First-principles data

According to r2SCAN, AuBe4Cu8AgSi4B2S20 [I-4] (temperature: 300) has a proportion of heat-carrying phonon scattering due to four-phonon interactions in an r2SCAN BTE calculation at 300 K of 14.6 % and a phonon mean free path at 50% cumulative lattice thermal conductivity at 300 K (BTE, r2SCAN) of 19.2 nm.
At the r2SCAN level, Be5PtTe6 [P42/mmc] (temperature: 300) shows a proportion of heat-carrying phonon scattering due to four-phonon interactions in an r2SCAN BTE calculation at 300 K of 7.1 % and a phonon mean free path at 50% cumulative lattice thermal conductivity at 300 K (BTE, r2SCAN) of 96.2 nm.